Simulation summary

- Ni (111) bonded to PbF2 (110): r2SCAN+rVV10 (remark: this method failed a lab check: a work of adhesion's change between two substrates) work of separation 0.71 J/m², work of adhesion (at most twice the metal's surface energy) 0.71 J/m², contact angle 135 degrees
- monoclinic Co2Fe (C2/m, monoclinic): DFT-r2SCAN (remark: metallic, and in good metals electrons carry most of the heat) bulk over shear modulus 1.77, longitudinal sound speed 6.41 km/s, transverse sound speed 3.64 km/s, mean sound speed 4.04 km/s, Debye temperature 537 K, minimum lattice thermal conductivity 1.5 W/(m K)
- trigonal Rh2CuKO4 (P-3m1, trigonal): r2SCAN+U density 6.34 g/cm³, energy above competing phases 15 meV/atom
- orthorhombic RhRuNiTa (Pmmm, orthorhombic): DFT-r2SCAN resistivity times mean free path along worst axis 13.0 ×10⁻¹⁶ Ω m², spin polarisation of current -3 %
- Zr3N4 (Pnma), Al on Zr's site, site 4c at 0.07 0.25 0.12: r2SCAN with HSE06 band edges transition level above valence band (+3/-1) 0.36 eV, transition level below conduction band (+3/-1) 1.62 eV
- CoGaCr2O6 (R3): r2SCAN+U electron density of states mass 2.0 m_e, effective density of conduction states at 300 K 7e+19 per cm³, distance to the next conduction band of its spin 0.40 eV, distance to the conduction bottom of the other spin 0.32 eV, hole mass 6.6 m_e, hole density of states mass 11 m_e
- orthorhombic In2Hg2ClF (Pmc21, orthorhombic): r2SCAN+rVV10 interband ε2 (0.5 eV) 0.71, interband ε2 (0.75 eV) 6.2, interband ε2 (1 eV) 8.9, interband ε2 (1.25 eV) 10, interband ε2 (1.5 eV) 12, interband ε2 (2 eV) 17
- rhombohedral CmHCl2 (R3m, rhombohedral): r2SCAN+rVV10 shifted to the HSE06 gap refractive index at 589 nm (across c) 2.05, refractive index at 589 nm (along c) 1.91
- 75R-carborundum (R3m, rhombohedral): DFT-HSE06 calculated band gap 2.86 eV [measured: SiC (hexagonal, P63mc): band gap 2.99 eV (indirect)]
- ScMgPtCu (F-43m): DFT-r2SCAN interband ε2 (3 eV) 8.3, interband ε2 (5 eV) 7.2
- Ni5Pd4Fe4, (100)-oriented film, ≈9-Å-thick layer with the outermost Fe substituted by Co, indices in the ordered crystal's lattice basis: DFT-HSE06 largest spin moment on one atom 3.559 μB
- monoclinic Al2InSb3 (Cc, monoclinic), p-type conduction: r2SCAN+SOC (remark: The undoped crystal's own electrons and holes change the coefficient by 10 μV/K or more up to 10¹⁸ per cm³ at 900 K, and the second set's often at heavier doping and lower temperature too. Those values hang on the gap, and on giving electrons and holes the same relaxation time. r2SCAN usually makes a gap too narrow. HSE06 gives these bands a gap of 1.39 eV) Seebeck coefficient at 600 K (doping 1e+18 per cm³) 525 μV/K, Seebeck coefficient at 600 K (doping 1e+19 per cm³) 329 μV/K, Seebeck coefficient at 600 K (doping 1e+20 per cm³) 154 μV/K, Seebeck coefficient at 600 K (doping 1e+21 per cm³) 57 μV/K